Computed values

MgBe2Se3 (Cmc21) by a calculation of effective masses (r2SCAN on HSE06's structure, without spin-orbit coupling) -> energy separation between the CBM and the opposite-spin conduction band edge 0.00 eV, energy separation to the next conduction band at the CBM 0.41 eV, minimum VB1–VB2 splitting over states near the VBM 0.00 eV, hole effective mass in the lightest direction 0.92 mₑ, largest principal effective mass of holes 1.24 mₑ, splitting between the spin-up and spin-down valence band maxima 0.00 eV